First-principles data

[PBE] β1-Cu3Al (space group Fm-3m, cubic): unit cell volume = 202.2 Å³, number of atoms in the cell = 16
[r2SCAN] cubic RhCo (space group Pm-3m, cubic): unit cell volume (2 atoms) = 25.93 Å³, volume per atom = 12.96 Å³
[PBEsol] monoclinic Hg3ZnS2Se2 (space group Cm, monoclinic): unit cell volume = 407.0 Å³, number of formula units Z = 2, volume per atom = 25.43 Å³
[r2SCAN] trigonal Tl2AgInSb2Te2Se4 (space group P-3m1, trigonal): cell volume V = 339.2 Å³, number of atoms in the cell = 12
[r2SCAN] triclinic MnPd3Au6 (space group P-1, triclinic): unit cell volume = 329.4 Å³, number of formula units Z = 2, volume per atom = 16.47 Å³
[PET-OMAD-S (machine-learned potential)] monoclinic ScAl2B5P8 (space group Cm, monoclinic): unit cell volume = 465.7 Å³, number of formula units Z = 2
[PBEsol] trigonal Sc2YN3 (space group P-3m1, trigonal): cell volume V = 73.39 Å³, number of atoms in the cell = 6, volume per atom = 12.23 Å³
[revTPSS] tetragonal KLaTi2O6 (space group P4/mmm, tetragonal): conventional cell volume (Z = 1) = 120.9 Å³